[r²SCAN] As4 Ti7 [C2/m, monoclinic]: magnetic moment per formula unit = 0.00 μB
[GGA-PBEsol] Cu1 Ho2 Ni1 Sb2 [P-4m2, tetragonal] (remark: 4f moments left out): net magnetic moment = 0.00 μB/formula unit
[r²SCAN] O16 Ti7 Zr1 [C2/m, monoclinic]: net magnetic moment = 0.00 μB per formula unit
[MVS] Cu2 Ni3 Pt1 [P-3m1, trigonal] (remark: another spin order may be lower): total magnetic moment = 2.49 μB/formula unit
[r²SCAN] La1 O1 Se2 V1 [C2/m, monoclinic] (remark: other calculations of this phase find no net moment): net magnetic moment = 2.01 μB/formula unit
[r2SCAN+rVV10] Li3LaS2I2 [R-3m]: total spin moment = 0.00 μB/formula unit
[r²SCAN] Hg1 V1 [R-3m, rhombohedral] (remark: not the ground state; doubtful: it relaxed to a cell whose proportions differ from the given one's by over 8%): magnetic moment = 2.67 μB per formula unit
[r²SCAN] double perovskite La2NiOsO6: net moment per formula unit = 0.00 μB